Calculations on Sr2ZnAs [#38] with r2SCAN+rVV10 yield an energy above hull of 114 meV/atom, a cohesive energy of 2.99 eV/atom, a states at Fermi level of 0.31 per eV per atom, an unenhanced Sommerfeld coefficient of 2.92 mJ/(mol K²) and a density of 4.57 g/cm³.
With r²SCAN, we obtain for Ca2Ga2Sn [Cmmm] an energy above hull of 103 meV/atom, a cohesive energy of 3.18 eV/atom, a states at Fermi level of 0.40 per eV per atom, an unenhanced Sommerfeld coefficient of 4.65 mJ/(mol K²), a density of 4.72 g/cm³ and a formation energy with spin-orbit coupling of -0.558 eV/atom.
With r²SCAN, we obtain for YGeSe [#129] an energy above hull of 109 meV/atom, a cohesive energy of 4.87 eV/atom, a states at Fermi level of 0.30 per eV per atom, an unenhanced Sommerfeld coefficient of 2.10 mJ/(mol K²) and a density of 5.90 g/cm³.
With r²SCAN, we obtain for ordered TiIn0.5Ga0.5 [#123] an energy above hull of 24 meV/atom, a cohesive energy of 4.05 eV/atom, a states at Fermi level of 0.62 per eV per atom, an unenhanced Sommerfeld coefficient of 2.94 mJ/(mol K²) and a density of 6.77 g/cm³.
Calculations on La3Al2O7 [I4/mmm] with r²SCAN yield an energy above hull of 63 meV/atom, a cohesive energy of 6.72 eV/atom, a states at Fermi level of 0.19 per eV per atom, an unenhanced Sommerfeld coefficient of 5.4 mJ/(mol K²) and a density of 6.73 g/cm³.
With r²SCAN, we obtain for V3RhAu [I4mm] an energy above hull of 96 meV/atom, a cohesive energy of 4.79 eV/atom, a states at Fermi level of 0.83 per eV per atom, an unenhanced Sommerfeld coefficient of 9.80 mJ/(mol K²), a density of 10.55 g/cm³ and a formation energy with spin-orbit coupling of -0.228 eV/atom.
Calculations on TaMoCo4 [#216] with r²SCAN yield an energy above hull of 47 meV/atom, a cohesive energy of 5.45 eV/atom, a states at Fermi level of 0.72 per eV per atom, an unenhanced Sommerfeld coefficient of 10.20 mJ/(mol K²), a density of 11.23 g/cm³ and a formation energy with spin-orbit coupling of -0.034 eV/atom.
Calculations on NiPtSn [P21/m] with r²SCAN yield an energy above hull of 108 meV/atom, a cohesive energy of 4.83 eV/atom, a states at Fermi level of 0.53 per eV per atom, an unenhanced Sommerfeld coefficient of 3.78 mJ/(mol K²), a density of 13.21 g/cm³ and a formation energy with spin-orbit coupling of -0.271 eV/atom.
Calculations on La3BC2F2 [#62] with r²SCAN yield an energy above hull of 0.0 meV/atom, a cohesive energy of 6.21 eV/atom, a states at Fermi level of 0.20 per eV per atom, an unenhanced Sommerfeld coefficient of 3.76 mJ/(mol K²) and a density of 5.75 g/cm³.
Calculations on IrNb15S32 [P1] with r2SCAN+rVV10 yield an energy above hull of 43 meV/atom, a cohesive energy of 5.47 eV/atom, a states at Fermi level of 0.22 per eV per atom, an unenhanced Sommerfeld coefficient of 25.4 mJ/(mol K²), a density of 4.59 g/cm³ and a formation energy with spin-orbit coupling of -1.142 eV/atom.
Calculations on Ca5Sb3O [#140] with r2SCAN+rVV10 yield an energy above hull of 32 meV/atom, a cohesive energy of 4.15 eV/atom, a states at Fermi level of 0.33 per eV per atom, an unenhanced Sommerfeld coefficient of 6.93 mJ/(mol K²), a density of 4.01 g/cm³ and a formation energy with spin-orbit coupling of -1.674 eV/atom.
With r²SCAN, we obtain for Mn2Zn6Ge [#12] an energy above hull of 55 meV/atom, a cohesive energy of 2.16 eV/atom, a states at Fermi level of 0.30 per eV per atom, an unenhanced Sommerfeld coefficient of 6.39 mJ/(mol K²) and a density of 7.42 g/cm³.
Calculations on Zn2Ga8Sn [Cmmm] with r²SCAN yield an energy above hull of 124 meV/atom, a cohesive energy of 2.51 eV/atom, a states at Fermi level of 0.36 per eV per atom, an unenhanced Sommerfeld coefficient of 9.5 mJ/(mol K²), a density of 6.05 g/cm³ and a formation energy with spin-orbit coupling of 0.125 eV/atom.
With r²SCAN, we obtain for Sc6Mg2N [#225] an energy above hull of 33 meV/atom, a cohesive energy of 4.07 eV/atom, a states at Fermi level of 0.67 per eV per atom, an unenhanced Sommerfeld coefficient of 14.13 mJ/(mol K²) and a density of 2.90 g/cm³.
With r²SCAN, we obtain for Sr2ScSnO6 [#225] an energy above hull of 78 meV/atom, a cohesive energy of 5.55 eV/atom, a states at Fermi level of 0.43 per eV per atom, an unenhanced Sommerfeld coefficient of 10.2 mJ/(mol K²), a density of 5.30 g/cm³ and a formation energy with spin-orbit coupling of -2.752 eV/atom.
Calculations on CuCrTiS4 [#74] with r²SCAN yield an energy above hull of 0.0 meV/atom, a cohesive energy of 4.56 eV/atom, a states at Fermi level of 0.03 per eV per atom, an unenhanced Sommerfeld coefficient of 0.49 mJ/(mol K²) and a density of 3.95 g/cm³. Experimentally, CuCrTiS4 (spinel, Fd-3m) has a density of 3.93 g/cm³ (X-ray density).